DFT results

Formula & Symmetry & Functional & Remark & Result \\
\hline
LiSbTe$_{2}$ & P-3m1, No. 164 & optB88-vdW & - & unit cell volume (4 atoms) 118.5 Å³ \\
CuAl2-type In$_{2}$Cu & - & GGA-PBEsol & - & unit cell volume (12 atoms) 229.2 Å³ \\
GaTi & Amm2, No. 38 & PET-MAD-S 1.6 (machine-learned potential) & - & unit cell volume (12 atoms) 186.6 Å³ \\
NiAl & R-3m, No. 166 & EAM (force field) & doubtful: it relaxed to a cell whose proportions differ from the given one's by over 8% & unit cell volume (hexagonal axes) 82.87 Å³; number of atoms in the cell 6; volume per atom 13.81 Å³ \\
Ag2CrF6 & P-1 & r2SCAN+U & - & unit cell volume 121.0 Å³; number of atoms in the cell 9 \\
NbTa$_{3}$S$_{10}$ & P1, No. 1 & r²SCAN & - & unit cell volume 309.9 Å³; number of atoms in the cell 14; volume per atom 22.14 Å³ \\
fluorite-type In$_{2}$Pt & - & GGA-PBEsol & - & unit cell volume (12 atoms) 258.9 Å³ \\
Pb2Sn2Se3Te & Pmmm & GGA-PBEsol & - & unit cell volume 228.5 Å³; number of formula units Z 1 \\